Simulation summary

InMo2Ti2 in No. 139 | isotropic Eliashberg theory in r2SCAN | superconducting temperature by isotropic Eliashberg theory: 0.5 K
Nb3As2Te2 in R3m | isotropic Eliashberg theory in r2SCAN | superconducting temperature by isotropic Eliashberg theory: 2.5 K